Simulation summary

formula & symmetry & case & method & remark & result & measured \\
\hline
microcline (KAlSi$_3$O$_8$) & - & - & DFT-r2SCAN & - & energy above the convex hull 0.0 meV per atom; cohesive energy of the solid 6.21 eV/atom; ρ$_{calc}$ 2.54 g/cm³ & cohesive energy = 5.8108 eV per atom (microcline, 298 K, thermochemical), density = 2.55 g/cm³ (microcline, specific gravity) \\
Y$_2$Ir$_7$ & R$\bar{3}$m, No. 166 & - & DFT-r2SCAN & - & spectral reflectance R(λ) at 450 nm 58 %; spectral reflectance R(λ) at 550 nm 65 %; spectral reflectance R(λ) at 633 nm 66 %; spectral reflectance R(λ) at 650 nm 66 % & - \\
LiTiRhGe & F$\bar{4}$3m, No. 216 & - & DFT-PBEsol & doubtful & direction-averaged hole mass m$_h$ (harmonic mean) 1.054 m_e & - \\
altaite (lead(II) telluride) & - & mobile holes (h⁺) & HSE06 + SOC & - & thermoelectric power at 600 K and a carrier density of 1e+18 cm⁻³ 79 μV K⁻¹; thermoelectric power at 600 K and a carrier density of 1e+19 cm⁻³ 315 μV K⁻¹; thermoelectric power at 600 K and a carrier density of 1e+20 cm⁻³ 221 μV K⁻¹; thermoelectric power at 600 K and a carrier density of 1e+21 cm⁻³ 96 μV K⁻¹ & - \\
W2SeS3 & P-6m2 & electrons & HSE06 + SOC & - & thermoelectric power at 600 K and a carrier density of 1e+18 cm⁻³ -626 μV K⁻¹; thermoelectric power at 600 K and a carrier density of 1e+19 cm⁻³ -428 μV K⁻¹; thermoelectric power at 600 K and a carrier density of 1e+20 cm⁻³ -236 μV K⁻¹; thermoelectric power at 600 K and a carrier density of 1e+21 cm⁻³ -93 μV K⁻¹ & - \\
FeRu2Ir6 & C2/m & - & DFT-r2SCAN & - & calculated E$_{gap}$ 0.00 eV & - \\
IrNi$_6$Au & P4/mmm, No. 123 & - & DFT-PBEsol & - & ρ$_{calc}$ 13.16 g/cm³; ⟨d$_{NN}$⟩ 2.513 Å; lattice parameter a 3.601 Å; length of lattice vector c 7.217 Å; average Ir-site bond length (12 nearest neighbors) 2.517 Å & - \\
W$_2$Re$_2$SSe$_7$ & P1, No. 1 & - & DFT-r2SCAN & - & DOS within ~0.4 eV of E$_F$ 0.370 states/eV per atom & - \\
LaMn2Ir3 & P6/mmm & - & DFT-r2SCAN & - & mean Bader effective charge Q$_B$ of La 1.62 e; mean Bader effective charge Q$_B$ of Mn 0.70 e; mean Bader effective charge Q$_B$ of Ir -1.00 e & - \\
RuRh$_2$Pt & R$\bar{3}$m, No. 166 & - & DFT-r2SCAN & - & unscreened free-carrier plasma energy ħω_p 8.16 eV; minimum Drude plasma frequency over polarization directions 6.29 eV; plasmonic FOM (−Re ε/Im ε) at 633 nm 1.0; percentage of solar radiation absorbed by an opaque slab 17 %; daylight transmission at 10 nm thickness 10 %; spectral width of the hyperbolic regime 0.00 eV & - \\
Rb$_2$BeMnS$_4$ & Fddd, No. 70 & - & r²SCAN+rVV10 & - & mean Rb Bader volume 28.0 Å3; mean Be Bader volume 1.9 Å3; mean Mn Bader volume 11.1 Å3; mean S Bader volume 33.8 Å3 & - \\
Mg2TaN3 & C2/m & Li on Mg's site, site 2d at 0 0.5 0.5, in the growth that favours it most & r²SCAN with HSE06 band edges & - & formation energy in the 0 charge state with the Fermi level at the valence band maximum 1.84 eV; formation energy in the -1 charge state with the Fermi level at the valence band maximum 1.85 eV & - \\
potassium nickel phosphate (KNiPO$_4$) & R$\bar{3}$, No. 148 & - & r²SCAN+U & - & energy above the convex hull 0.0 meV per atom; ρ$_{calc}$ 3.38 g/cm³ & - \\
Be$_4$Te$_3$Se & P$\bar{4}$m2, No. 115 & Li dopant on a Be site (LiBe), site 2g at 0 0.5 0.61 & DFT-HSE06 & - & trap level E$_t$ − E$_v$ (0/1-) 0.10 eV; trap depth E$_c$ − E$_t$ (0/1-) 2.53 eV & - \\
EuRhSi$_3$ & I4mm, No. 107 & - & DFT-PBEsol & - & DOS within ~0.4 eV of E$_F$ 1.279 states/eV per atom; spin polarisation in the vicinity of the Fermi level 76.05 %; max. atomic spin moment m$_s$ 6.608 μ_B & - \\
SrTaPt & P4/nmm & - & SevenNet-l3i5 (machine-learned potential) & doubtful: it relaxed to a cell whose proportions differ from the given one's by over 8% & min. optical phonon freq. at Γ (imag. as negative) 50.55 1/cm & - \\